Within PET-OMat-S (machine-learned potential), MgTiPtPd in F-43m (remark: without LO-TO splitting) is found to have an ω_max(Γ) of 288 1/cm.

Within GGA-PBEsol, CaIn2SnBi2 in Pmc2_1 (remark: without LO-TO splitting) is found to have an ω_max(Γ) of 195 1/cm.